DFT results

LAK gives CsAuSe (Cmcm, orthorhombic) a unit cell volume of 458.0 Å³ and a number of formula units Z of 4.

MACE-MPA-0 (machine-learned potential) gives VWAs2 (Pmc2_1, orthorhombic) a volume of the conventional unit cell of 126.8 Å³ and a number of atoms in the cell of 8.

DFT-PBE gives ZrSiO4 (C2, monoclinic) a conventional cell volume (Z = 4) of 568.8 Å³ and a volume per atom of 23.70 Å³.

SevenNet-l3i5 (machine-learned potential) predicts that AgAl (Amm2) has a unit-cell volume (Z = 6) of 218.9 Å³.

r2SCAN+rVV10 predicts that ordered Hg0.5Cd0.25Zn0.25S (R3m, rhombohedral) has a volume of the unit cell (hexagonal axes, 24 atoms) of 571.4 Å³ and a volume per atom of 23.81 Å³.

DFT-PBEsol predicts that TaPd2Ni (I4/mmm, tetragonal) has a cell volume V of 111.9 Å³ and a number of atoms in the cell of 8.

DFT-r2SCAN gives Na2SrC3 (I4/mmm, tetragonal) a unit cell volume (12 atoms) of 185.9 Å³ and a volume per atom of 15.49 Å³.

SevenNet-0 (machine-learned potential) gives Sr3Al3SiGeNbO14 (P3, trigonal) a unit-cell volume of 309.3 Å³ and a number of formula units Z of 1.

AM05 gives TaNb2N (Cmmm, orthorhombic) a volume of the conventional unit cell (8 atoms) of 117.5 Å³.

DFT-HSE06 predicts that CaGe2O5 (P-1) has a cell volume (16 atoms) of 182.9 Å³.

DFT-PBEsol gives TiTa2Ru (Immm, orthorhombic) a unit cell volume of 128.1 Å³ and a number of atoms in the cell of 8.

DFT-r2SCAN predicts that CaZnGe (P63/mmc) has a cell volume V (12 atoms) of 262.6 Å³.